First-principles data

SrGe2Br5Cl (space group Cm)
functional: AM05
hole effective mass (harmonic mean over directions): 1.694 m₀

CsMnInCl4 (space group P2_1/m)
functional: r²SCAN+U+rVV10
distance to the convex hull: 65 meV per atom
ρ_calc: 3.46 g/cm^3

RhCo4 (space group I4/mmm)
functional: DFT-r2SCAN
compression modulus: 208 GPa

Ti10Mn8FeNi (space group I4/mmm)
functional: MACE-MPA-0 (machine-learned potential)
formation enthalpy: -0.33 eV/atom

SrCaAu2Sb2 (space group P-3m1)
functional: r²SCAN+rVV10
elastic tensor component C11: 144 GPa
elastic tensor component C12: 69.6 GPa
elastic tensor component C13: 24.2 GPa
elastic tensor component C33: 67.0 GPa
elastic tensor component C44: 25.1 GPa
elastic tensor component C14: 5.3 GPa

ZrV2O6 (space group Cm), (110) surface
functional: r²SCAN+U
remark: perhaps lowered by a distortion
specific surface energy: 0.84 J/m²

Cu3YAl2O6 (space group C2/m)
functional: WC
CBM effective mass: 0.65 m₀

NaCu2O3 (space group Pmmn)
functional: DFT-r2SCAN
formation enthalpy: -0.97 eV/atom

KHgSbS3 (space group C2/c)
functional: r²SCAN+rVV10
magnitude of e²qQ/h at the Sb site: 403 MHz
highest Sb NQR frequency: 121 MHz

Sr3TeS2 (space group P-3m1)
functional: r²SCAN+rVV10 and r²SCAN
vibrational frequency with the highest IR intensity: 178 cm^-1
integrated IR intensity (strongest peak): 1060 km/mol
total infrared absorption intensity: 1781 km/mol
highest polar LO phonon frequency: 267 cm^-1

Na2InHf2N4H (space group R-3m), temperature: 300
functional: Boltzmann equation in PET-MAD, on a structure that the potential relaxed and DFT didn't
coherence (tunnelling) conductivity normalised to total κL at 300 K (BTE, MLIP force constants): 2.56 %
relative contribution of four-phonon processes to the scattering of heat-carrying modes at 300 K, from the Boltzmann transport equation with a machine-learned potential: 7.9 %
mean free path above which phonons carry half of the heat at 300 K (Boltzmann transport, machine-learned potential): 18.9 nm
lattice thermal conductivity along the a axis at 300 K from the Boltzmann transport equation with a machine learning interatomic potential: 13.44 W m⁻¹ K⁻¹
BTE-calculated LTC along the b axis at 300 K using a machine-learning force field (MLFF): 13.44 W m⁻¹ K⁻¹
c-axis κ_lat at 300 K from Boltzmann transport with a machine-learned force field: 2.08 W m⁻¹ K⁻¹

orthorhombic Sb2S3, mobile holes (h⁺)
functional: HSE06+SOC
(PF/τ)_max (300 K, abs(S) ≥ 100 μV/K): 8.5 ×10¹⁰ W/(m K² s)

L12 ZrPt3 (space group Pm-3m)
functional: DFT-PBEsol
remark: without LO-TO splitting
highest Γ-point phonon frequency: 178 cm^-1

Sr2La2CoFeO8 (space group Cmmm)
functional: DFT-r2SCAN
weighted surface energy of the Wulff shape: 1.09 J/m²
fractional area of the dominant set of symmetry-equivalent faces on the Wulff polyhedron: 34 %
Wulff shape flatness: 1.21
Wulff shape elongation: 1.06
ECS sphericity: 0.90
formation energy at a particle size of 5 nm: -2.673 eV/atom

V3Fe3Sn4 (space group P3m1)
functional: DFT-r2SCAN
theoretical E_gap: 0.00 eV

Hf2Zr3Si4 (space group P2_1/c)
functional: DFT-r2SCAN
plasma energy ħω_p: 3.08 eV
RMS Fermi velocity: 3.76 ×10⁵ m/s
bulk resistivity × electron mean free path: 20.2 ×10⁻¹⁶ Ω m²
ωp,min: 2.70 eV
largest intraband plasma frequency: 3.59 eV
ρλ product along the best axis: 14.9 ×10⁻¹⁶ Ω m²

Hf4ZrSe6Te4 (space group P3m1), Sb-for-Te substitution (Sb_Te) (site 2 of 4), 1-in-12 replacement
functional: DFT (LDA)
density of states within about 0.4 eV of the Fermi energy: 0.254 states/eV per atom

ReO2Cl3 (space group Pnnm)
functional: r²SCAN+rVV10
electron effective mass mn* (density of states): 20 m₀
conduction band effective density of states Nc at 300 K: 2.2e+21 cm⁻³
energy separation between the two lowest conduction bands: 0.00 eV
mh*: 13 m₀
density of states effective mass of holes: 14 m₀
effective density of states in the valence band at 300 K: 1.3e+21 cm⁻³

C14H17N3O5 (space group P-1)
functional: DFT-HSE06
theoretical Eg (direct): 3.87 eV
theoretical band gap including spin-orbit coupling: 3.85 eV

RbPuSbO6 (space group Imma)
functional: r²SCAN shifted to the HSE06 gap
theoretical energy difference ΔE (absorption onset minus band gap): 0.36 eV
optical absorption edge at 10 μm⁻¹ (direct transitions only): 3.32 eV
linear absorption coefficient (direct transitions, 589 nm): 0.00 per μm
photovoltaic efficiency limit of a 0.5 μm film from direct optical transitions: 4.9 %

NbV3C2As2 (space group P3m1)
functional: DFT-r2SCAN
plasma energy ħω_p: 4.06 eV
RMS Fermi velocity: 3.95 ×10⁵ m/s
bulk resistivity × electron mean free path: 12.4 ×10⁻¹⁶ Ω m²
ωp,min: 3.86 eV
largest intraband plasma frequency: 4.44 eV
ρλ product along the best axis: 10.7 ×10⁻¹⁶ Ω m²

MgO, Cu diffusing interstitially, charge state +1
functional: DFT-HSE06
energy barrier for three-dimensional migration: 0.28 eV

LiIrIn2 (space group Fm-3m)
functional: DFT-r2SCAN
DOS at the Fermi level (SOC included): 0.36 per eV per atom

Zr4S5Se2Te (space group P3m1), at 6 GPa
functional: GFN1-xTB (tight binding)
remark: doubtful: it relaxed to a cell whose proportions differ from the given one's by over 8%
density of states within about 0.4 eV of the Fermi energy: 0.887 states/eV per atom